1. norrishite (Mn2LiKSi4O12): r2SCAN+U unit cell volume 472.4 Å³, number of formula units Z 2
2. Ba2S3 [Cmc2_1]: MS1 unit cell volume (Z = 4) 611.4 Å³
3. AlRbSe2 [C2/c]: DFT (PBEsol) unit cell volume 495.1 Å³, number of atoms in the cell 16, volume per atom 30.94 Å³
4. C3Cl3BrN2S3 [P21/m]: HSE06+D3(BJ) unit cell volume (Z = 2) 511.8 Å³
5. Mg3O2Se [P4/mmm]: r2SCAN+rVV10 unit cell volume 1072 Å³, number of formula units Z 13
6. Al3NiCuIrY3 [P-6]: DFT (PBEsol) unit cell volume 166.1 Å³, number of formula units Z 1, volume per atom 18.45 Å³
7. V2NbTaO10 [P4]: SevenNet-0 (machine-learned potential) unit cell volume 196.0 Å³, number of formula units Z 1
8. vacancy-ordered double perovskite Cs2SnBr6 [Fm-3m]: PET-OMat-S (machine-learned potential) unit cell volume (Z = 4) 1434 Å³, volume per atom 39.84 Å³
9. AgMo [Cmmm]: PW91+SOC unit cell volume 65.76 Å³, number of atoms in the cell 4
10. ScAlN2 [P4/mmm]: DFT (PBEsol) unit cell volume 39.71 Å³, number of formula units Z 1
11. Rb3KF2Cl2 [Pm]: PET-MAD-S 1.6 (machine-learned potential) unit cell volume 245.2 Å³, number of formula units Z 1
12. Ga15Co11Mn6 [R-3m]: r2SCAN meta-GGA unit cell volume (hexagonal axes, 96 atoms) 1220 Å³
13. Ge2ScGaTe5 [P3m1]: DFT-LDA unit cell volume 238.2 Å³, number of atoms in the cell 9
14. YOBr [R-3m]: DFT-LDA unit cell volume (hexagonal axes) 353.9 Å³, number of atoms in the cell 18, volume per atom 19.66 Å³
15. DyVPt2 [Pnma]: DFT (PBE) unit cell volume (16 atoms) 296.6 Å³
16. BiLuO3 [Pnma]: DFT (PBEsol) unit cell volume 284.1 Å³, number of atoms in the cell 20
17. Mg2CdZnS4 [I-42m]: r2SCAN meta-GGA unit cell volume (16 atoms) 359.6 Å³
18. SnTaSe4 [P2/m]: DFT-LDA unit cell volume (6 atoms) 141.7 Å³
19. AgLi3Ba4As4 [Imm2]: r2SCAN meta-GGA unit cell volume (Z = 2) 658.7 Å³, volume per atom 27.45 Å³
20. ordered GaP0.5Sb0.5 [P-4m2]: PBE+D4 unit cell volume 96.99 Å³, number of atoms in the cell 4, volume per atom 24.25 Å³
21. Pb3GeO6 [R-3]: DFT (PBEsol) unit cell volume (hexagonal axes, 30 atoms) 397.3 Å³
22. Sn2Cd3MgO6 [P3m1]: WC unit cell volume 197.8 Å³, number of atoms in the cell 12, volume per atom 16.49 Å³
23. Al8NAs4Sb3 [P3m1]: DFT (PBEsol) unit cell volume (16 atoms) 375.8 Å³, volume per atom 23.48 Å³
24. L12 Ag3Au [Pm-3m]: DFT-LDA unit cell volume (Z = 1) 64.65 Å³, volume per atom 16.16 Å³
25. CsRbTe [P4/nmm]: DFT (PBEsol) unit cell volume 289.5 Å³, number of atoms in the cell 6
26. Rh2V [Cmcm]: HSE06 hybrid DFT unit cell volume (Z = 4) 159.5 Å³, volume per atom 13.29 Å³
27. AlCe3N [Pm-3m]: HISS (remark: doubtful) unit cell volume 127.2 Å³, number of formula units Z 1
28. HfZrS4 [P21/c]: PET-OMat-S (machine-learned potential) unit cell volume 270.5 Å³, number of atoms in the cell 12
29. ordered CaAl1.5Ga2.5 [Amm2]: optPBE-vdW unit cell volume (20 atoms) 423.4 Å³, volume per atom 21.17 Å³
30. PdBa [Fm-3m]: r2SCAN meta-GGA unit cell volume 266.8 Å³, number of atoms in the cell 8
31. FeGa [P4/mmm]: r2SCAN meta-GGA unit cell volume 25.76 Å³, number of formula units Z 1
32. InCsBr2 [C2/c]: DFT (PBEsol) unit cell volume 649.9 Å³, number of atoms in the cell 16